Simulation summary

In experiments on GaAs (F-43m), the band gap is 1.42 eV (zincblende, 298 K). At the HISS level, zinc-blende GaAs (F-43m) shows a calculated widest gap near the Fermi level of 1.730 eV and a calculated gap between filled and empty levels of 1.730 eV.